Crystal & Symmetry & System & Method & Result \\
\hline
CoSi$_{2}$ (111) on a MgCN$_{2}$ (01-12) substrate & - & - & r2SCAN+rVV10 & minimum atom–atom distance between film and substrate 1.93 Å; interface dipole Δ 1.49 eV \\
(0 0 1)-oriented ScNiCuSi$_{2}$ surface & #119 & top layer Sc, then Si and, on the other side, top layer Si, then NiCu & DFT (r2SCAN) & surface energy averaged over both terminations 1.96 J/m²; mean tensile surface stress averaged over in-plane directions -0.6 N/m \\